Calculated properties

Formula  Space group  System  Method  Bulk modulus B0 [GPa]  lab value
BN  F-43m  -  r²SCAN  392  bulk modulus = 382 GPa (zincblende, angle-dispersive XRD)
cubic Y2O3  Ia-3  -  PBEsol, Reuss's bound at 300 K, on the crystal relaxed again in that  144  bulk modulus = 145 GPa
GaLaY  Pnma, orthorhombic  -  r²SCAN  51  -
CsNi2S3  P-3m1, trigonal  -  r²SCAN  35  -
AsLa2LiO6  C2, monoclinic  -  r²SCAN  105  -
Hf5O4Zr3  Cm, monoclinic  -  GGA-PBEsol  177  -
LaO4Pd3  Pm-3n, cubic  -  r²SCAN  182  -
BaPd2P4  I4/mmm  -  r²SCAN  96  -
FePt8Rh2  C2/m, monoclinic  -  r²SCAN  254  -
Ge2Ru  P4/mmm, tetragonal  using the RuSi2 cell parameters  GGA-PBEsol  254  -
Ca2Pt6As  C2/m  -  r²SCAN  152  -
Ag2FS  Imma, orthorhombic  -  r²SCAN  84  -
BaCa3N12O6Si10  P1, triclinic  -  r²SCAN  145  -
O32Si7Zr9  I-42m, tetragonal  -  r²SCAN  219  -
F6Na2Ti  P321, trigonal  -  r²SCAN  35  -
Mg2O15Ti5Zn3  Cc, monoclinic  -  r2SCAN+U  190  -
BiCa2IrO6  P2_1/c, monoclinic  -  r²SCAN  135  -
CdCN3H6I3  Cc, monoclinic  -  r2SCAN+rVV10  12  -
rock-salt CTa  Fm-3m, cubic  -  LAK  336  bulk modulus = 283 GPa (rock salt, single crystal, from measured single-crystal elastic constants)
As2CoGa3GeNi5  Pmn2_1, orthorhombic  -  r²SCAN  145  -
CuPd2Sc  P4/mmm, tetragonal  -  r²SCAN  151  -
Au3Y  Pmmn, orthorhombic  -  r²SCAN  112  -
AsCuF6  Fm-3m, cubic  -  r²SCAN  57  -
MgSe3Sn2  C2/m, monoclinic  C2/m configuration  MACE-MPA-0 (machine-learned potential)  50  -